{"formula": "Ga6Ag5Mg", "sg": "C2/m", "xc": "r²SCAN", "hull distance [meV per atom]": 60, "cohesion energy [eV/atom]": 2.75, "DOS(EF) [per eV per atom]": 0.30, "bare Sommerfeld coefficient [mJ/(mol K²)]": 8.5, "density [g/cm^3]": 7.88}
{"formula": "CaAsP", "sg": "Pm", "xc": "r²SCAN", "hull distance [meV per atom]": 83, "cohesion energy [eV/atom]": 3.62, "DOS(EF) [per eV per atom]": 0.011, "bare Sommerfeld coefficient [mJ/(mol K²)]": 0.09, "density [g/cm^3]": 3.71}